DFT results

[r²SCAN] rhombohedral Gd-Ir-Pt compound Gd2Ir3Pt (R-3m, rhombohedral): density = 16.51 g/cm³, energy above competing phases = 16 meV/atom, cohesive energy = 6.74 eV/atom, states at Fermi level = 0.63 per eV per atom
[r²SCAN] rhombohedral Ca2EuTaO6 (calcium europium tantalum oxide) (R-3, rhombohedral): density = 6.14 g/cm³, energy above competing phases = 52 meV/atom, cohesive energy = 6.38 eV/atom
[r²SCAN] Hf2P3Se (P4mm): density = 8.49 g/cm³, energy above competing phases = 77 meV/atom, cohesive energy = 5.31 eV/atom, states at Fermi level = 0.17 per eV per atom
[r²SCAN+rVV10] Li6Si2O7 (P-421m): density = 2.46 g/cm³, energy above competing phases = 17 meV/atom, cohesive energy = 5.26 eV/atom
[GGA-PBE] tetragonal MgTi10H8 (magnesium titanium hydride) (I4/mmm, tetragonal): density = 4.14 g/cm³, energy above competing phases = 48 meV/atom, cohesive energy = 4.08 eV/atom, states at Fermi level = 0.91 per eV per atom
[r²SCAN] SrCoPd4 (Cmmm): density = 8.77 g/cm³, energy above competing phases = 61 meV/atom, cohesive energy = 4.13 eV/atom, states at Fermi level = 0.47 per eV per atom
[GGA-PBEsol] LuHfSbTe (R3m): density = 9.95 g/cm³, states at Fermi level = 0.54 per eV per atom
[GGA-PBE] orthorhombic TiOBr (Pmmn, orthorhombic): density = 3.80 g/cm³, energy above competing phases = 28 meV/atom, cohesive energy = 5.40 eV/atom, states at Fermi level = 0.55 per eV per atom [expt.: density 4.22 g/cm³ (293 K, pycnometry)]
[r²SCAN+rVV10] monoclinic CdOHBr (P21/c, monoclinic): density = 4.92 g/cm³, energy above competing phases = -21 meV/atom, cohesive energy = 3.17 eV/atom
[r²SCAN] Cs2AgSbI6 (Fm-3m): density = 4.79 g/cm³, energy above competing phases = 19 meV/atom, cohesive energy = 2.39 eV/atom
[r²SCAN+rVV10] orthorhombic RbTlS (rubidium thallium sulfide) (Pnma, orthorhombic): density = 5.52 g/cm³, energy above competing phases = -56 meV/atom, cohesive energy = 2.97 eV/atom
[GGA-PBE] cubic Li-Mg-Ga compound Li2MgGa (Fm-3m, cubic): density = 2.67 g/cm³, energy above competing phases = 34 meV/atom, cohesive energy = 2.04 eV/atom, states at Fermi level = 0.31 per eV per atom
[r²SCAN] double perovskite PtZnLa2O6: density = 8.34 g/cm³, energy above competing phases = -35 meV/atom, cohesive energy = 5.66 eV/atom
[r²SCAN] cubic CaSO4 (P-43m, cubic): density = 2.86 g/cm³, energy above competing phases = 153 meV/atom, cohesive energy = 4.97 eV/atom [expt.: CaSO4 (Cmcm): cohesive energy 2887.8 kJ/mol (298 K, standard enthalpy of atomisation); CaSO4 (anhydrite, Cmcm): density 2.9 g/cm³ (given as specific gravity)]
[r²SCAN+rVV10] RbBaP (F-43m): density = 3.64 g/cm³, energy above competing phases = 97 meV/atom, cohesive energy = 3.00 eV/atom
[GGA-PBE] orthorhombic TiNiP (titanium nickel phosphide) (Pnma, orthorhombic): density = 6.07 g/cm³, energy above competing phases = -109 meV/atom, cohesive energy = 5.59 eV/atom, states at Fermi level = 0.71 per eV per atom